Computed values

Compound  Symmetry  Theory  Result
VCs2Br4F2  C2/m  r2SCAN+U+rVV10 shifted to the HSE06 gap  RI at 589 nm (vibration direction 50° from a) 1.82; index of refraction along b at a wavelength of 589 nm 2.05; RI at 589 nm (37° from the c axis) 2.07
FeMgB14  Imma  r2SCAN shifted to the HSE06 gap  n (E ∥ a, λ = 589 nm) 4.07; index of refraction along b at a wavelength of 589 nm 4.10; n_c(589 nm) 3.61
PbSrO2  P21/m  r2SCAN+rVV10 shifted to the HSE06 gap  RI at 589 nm (6° from the c axis) 2.19; refractive index at 589 nm nearly parallel to a* 2.23; index of refraction along b at a wavelength of 589 nm 2.32
CdMnSe2  P3m1  r2SCAN+rVV10 shifted to the HSE06 gap  refractive index for 589 nm light polarised normal to the c axis 2.62; n_c(589 nm) 2.66
Fe8La4Ca3Ba9O30  P1  r2SCAN+U shifted to the HSE06 gap  RI at 589 nm (vibration direction 3° from a) 2.04; refractive index at 589 nm in a direction 13° from the b axis 2.07; RI at 589 nm (43° from the c axis) 2.07
Fe2BaSe4  I4/m  r2SCAN shifted to the HSE06 gap  refractive index for 589 nm light polarised normal to the c axis 3.35; n_c(589 nm) 3.77
Cd2PbRb2Se4  C2/m  r2SCAN+rVV10 shifted to the HSE06 gap  n (λ = 589 nm, E nearly ⊥ ab) 2.66; RI at 589 nm (vibration direction 5° from a) 2.68; index of refraction along b at a wavelength of 589 nm 2.72
RuOF2  P21  r2SCAN shifted to the HSE06 gap  RI at 589 nm (22° from the c axis) 3.04; RI at 589 nm (vibration direction 11° from a) 4.11; index of refraction along b at a wavelength of 589 nm 4.22
LiAg2BF6  P1  r2SCAN shifted to the HSE06 gap  n (λ = 589 nm, E nearly ⊥ ab) 1.54; refractive index at 589 nm in a direction 26° from the b axis 1.59; RI at 589 nm (vibration direction 24° from a) 1.60
Ag2BaSiF8  P2/m  r2SCAN shifted to the HSE06 gap  RI at 589 nm (24° from the c axis) 1.53; index of refraction along b at a wavelength of 589 nm 1.54; RI at 589 nm (vibration direction 33° from a) 1.55
NpKF4  Cmmm  r2SCAN shifted to the HSE06 gap  n (E ∥ a, λ = 589 nm) 1.55; index of refraction along b at a wavelength of 589 nm 1.57; n_c(589 nm) 1.53
C11H9N3  P-1  r2SCAN+rVV10 shifted to the HSE06 gap  refractive index at 589 nm in a direction 35° from the b axis 1.53; RI at 589 nm (vibration direction 9° from a) 1.93; RI at 589 nm (29° from the c axis) 2.31